Calculations on LaPdBi2 in P4/nmm with HSE yield a lowest zone-centre optic mode frequency (negative when imaginary) of 21.84 cm^-1.
With HISS, we obtain for BeZn4S5 in I-4m2 (+2.4% biaxial strain in the (001) plane, other dimensions held) a lowest zone-centre optic mode frequency (negative when imaginary) of 75.62 cm^-1.
With r²SCAN, we obtain for Hg3Se2Te in Imm2 a lowest zone-centre optic mode frequency (negative when imaginary) of 17.69 cm^-1.
With MACE-MPA-0 (machine-learned potential), we obtain for Ba2ErPO6 in Fm-3m a lowest zone-centre optic mode frequency (negative when imaginary) of 121.9 cm^-1.
Calculations on NbMo2 in Cmcm with SevenNet-l3i5 (machine-learned potential) yield a lowest zone-centre optic mode frequency (negative when imaginary) of 118.4 cm^-1.
With PET-OMAD-S (machine-learned potential), we obtain for CsVP2 in Fd-3m a lowest zone-centre optic mode frequency (negative when imaginary) of 22.45 cm^-1.
Calculations on KGaO2 in P63/mmc with LDA yield a lowest zone-centre optic mode frequency (negative when imaginary) of 71.71 cm^-1, an ε_∞ (isotropic average) of 3.768, a polarization-averaged long-wavelength refractive index of 1.941 and a birefringence Δn (n_e − n_o) of -0.093.
With BEEF-vdW, we obtain for chalcopyrite AgTlSe2 in I-42d (biaxial ε_∥ = -2.25%, (100) plane) a lowest zone-centre optic mode frequency (negative when imaginary) of 18.97 cm^-1.